orthorhombic InAlN2 [Pna2_1], N(Al) center; DFT-HSE06; ε(1+/2+) − Ev: 0.97 eV; Ec − ε(1+/2+): 1.81 eV; ε(0/1+) − Ev: 2.52 eV; donor ionization energy (0/1+): 0.26 eV
rhombohedral Mg4TeSe3 [R3m], N(Se) center, 3a site at (0, 0, 0.06); r2SCAN+rVV10 with HSE06 band edges; acceptor ionization energy (1-/0): 0.14 eV; Ec − ε(1-/0): 2.31 eV
tetragonal CuIn3P2Te2 [P-4m2], Sn(In) center, 1d position, fractional coordinates 0, 0, 0.5; DD-RSH-CAM; ε(0/1+) − Ev: 0.97 eV; donor ionization energy (0/1+): 0.00 eV
orthorhombic TlCuThSe3 [Cmcm], H(i) center; r2SCAN+rVV10 with HSE06 band edges; ε(0/1+) − Ev: 0.87 eV; donor ionization energy (0/1+): 1.38 eV; acceptor ionization energy (1-/0): 0.94 eV; Ec − ε(1-/0): 1.31 eV
sillimanite (Al2SiO5), V(O) center, multiplicity 4, Wyckoff letter c, fractional position 0.0, 0.25, 0.52; DFT-HSE06 (remark: further charges may be stable); ε(0/2+) − Ev: 3.76 eV; Ec − ε(0/2+): 3.31 eV
LaInS3 [Pnma], interstitial H; r2SCAN with HSE06 band edges; ε(1-/1+) − Ev: 1.63 eV; Ec − ε(1-/1+): 0.16 eV
Mg3V2O8 [R-3m], interstitial H; DFT-HSE06; ε(0/1+) − Ev: 2.71 eV; donor ionization energy (0/1+): 2.26 eV
wurtzite ZnTe [P63mc], interstitial H; DFT-HSE06; ε(1-/1+) − Ev: 1.02 eV; Ec − ε(1-/1+): 1.33 eV
amorphous Nb2O5, Si on Nb's site, mean over sites; DFT-HSE06 (remark: this method failed its lab check; a learned potential made the glass; the carrier often lies away from the defect); ε(2-/1-) − Ev: 4.00 eV; Ec − ε(2-/1-): 0.32 eV; ε(3-/2-) − Ev: 4.11 eV; Ec − ε(3-/2-): 0.20 eV; ε(3-/1-) − Ev: 4.05 eV; Ec − ε(3-/1-): 0.26 eV
amorphous O-In-Ga-Zn (14.3 at.% In, 14.3 at.% Ga and 14.3 at.% Zn, balance O), Au(i) center, site average; DFT-HSE06 (remark: this method failed its lab check; a learned potential made the glass; often metastable); ε(0/1+) − Ev: 3.39 eV; donor ionization energy (0/1+): -0.69 eV; acceptor ionization energy (1-/0): 2.33 eV; Ec − ε(1-/0): 0.37 eV; ε(1-/1+) − Ev: 2.92 eV; Ec − ε(1-/1+): -0.23 eV
1T-platinum(IV) sulfide, As(S) center; r2SCAN+rVV10 with HSE06 band edges; acceptor ionization energy (1-/0): 0.24 eV; Ec − ε(1-/0): 0.98 eV
β-yttrium trifluoride, La(Y) center; r2SCAN with HSE06 band edges; acceptor ionization energy (1-/0): 9.63 eV; Ec − ε(1-/0): 0.63 eV
tetragonal Ag2GaAlS4 [I-4], Si(Ga) center; DD-RSH-CAM (remark: further charges may be stable); ε(1-/1+) − Ev: 3.20 eV; Ec − ε(1-/1+): 0.13 eV
tetragonal Cu4CdZnSn2S8 [P-42m], In(Cd) center; r2SCAN with HSE06 band edges; ε(0/1+) − Ev: 1.12 eV; donor ionization energy (0/1+): 0.01 eV
monoclinic Sr2Zn2As3 [C2/m], Ge(As) center, lattice site 4i, frac. coords [0.11, 0, 0.96]; DFT-HSE06; acceptor ionization energy (1-/0): 0.02 eV; Ec − ε(1-/0): 0.64 eV
monoclinic ZrO2 [P21/c], N on O's site next to Si on Zr's site; PBE0 (remark: N_O–Si_Zr(+4) has rearranged away from the named sites); ε(3+/4+) − Ev: 1.67 eV
β-silver metavanadate [Cm], H(i) center; r2SCAN with HSE06 band edges; ε(0/1+) − Ev: 1.64 eV; donor ionization energy (0/1+): 1.21 eV
Ba2LaAg5S6 [C2/m], interstitial H; r2SCAN with HSE06 band edges; ε(1-/1+) − Ev: 1.45 eV; Ec − ε(1-/1+): 0.81 eV
rhombohedral CaSc2TiO6 [R3], Al(Ti) center; r2SCAN with HSE06 band edges (remark: further charges may be stable); acceptor ionization energy (1-/0): 1.16 eV; Ec − ε(1-/0): 4.04 eV
cubic boron nitride [F-43m], N(i) center; r2SCAN with HSE06 band edges; acceptor ionization energy (1-/0): 3.82 eV; Ec − ε(1-/0): 1.98 eV
Cu2CdSiSeS3 [Cm], Cr on Cu's site; DFT-HSE06; ε(0/1+) − Ev: 0.93 eV; donor ionization energy (0/1+): 1.16 eV
triclinic ZnGa3ON3 [P1], C(O) center, 1a site at (0.16, 0.83, 0.45); r2SCAN with HSE06 band edges (remark: further charges may be stable); ε(2-/1-) − Ev: 2.06 eV; Ec − ε(2-/1-): 0.55 eV
quartz (silicon dioxide) [P3_221], K(i) center; PBE0 (remark: the host may rearrange around K_i(-1)); ε(1-/1+) − Ev: 6.98 eV
rhombohedral ZnPdF6 [R-3], In(Zn) center; r2SCAN with HSE06 band edges (remark: further charges may be stable); ε(0/1+) − Ev: 2.43 eV; donor ionization energy (0/1+): 1.43 eV